Calculated properties

* CoPtN (space group R-3m): r²SCAN G-modulus 123 GPa, Young's modulus 320 GPa, Poisson coefficient 0.30, mass density 13.8 g/cm^3, K 270 GPa, universal anisotropy index (5G_V/GR + KV/KR − 6) 0.59
* Ta2V3Si (space group P63/mmc): r²SCAN G-modulus 76 GPa, Young's modulus 203 GPa
* Ba2Sn3Bi2 (space group C2/m): r2SCAN+rVV10 G-modulus 7.2 GPa, Young's modulus 20.2 GPa, Poisson coefficient 0.40, mass density 7.19 g/cm^3, K 33.0 GPa, universal anisotropy index (5G_V/GR + KV/KR − 6) 8.2
* Sr4GeN4 (space group P21/c): r²SCAN G-modulus 33.7 GPa, Young's modulus 87.3 GPa, Poisson coefficient 0.30, mass density 4.83 g/cm^3, K 69.6 GPa, universal anisotropy index (5G_V/GR + KV/KR − 6) 1.5
* CsCu3O2 (space group P-3m1): r²SCAN G-modulus 10 GPa, Young's modulus 26 GPa
* Bi2CuVO7 (space group P-1): r²SCAN G-modulus 34.8 GPa, Young's modulus 90.5 GPa, Poisson coefficient 0.30, mass density 7.14 g/cm^3, K 64.2 GPa, universal anisotropy index (5G_V/GR + KV/KR − 6) 1.4
* Hf2PdH2 (space group I4/mmm): r²SCAN G-modulus 33.3 GPa, Young's modulus 93.1 GPa, Poisson coefficient 0.40, mass density 12.4 g/cm^3, K 151 GPa, universal anisotropy index (5G_V/GR + KV/KR − 6) 1.6
* YHfNi2As2 (space group P63/mmc): r²SCAN G-modulus 74.9 GPa, Young's modulus 190 GPa, Poisson coefficient 0.27, mass density 8.78 g/cm^3, K 134 GPa, universal anisotropy index (5G_V/GR + KV/KR − 6) 0.16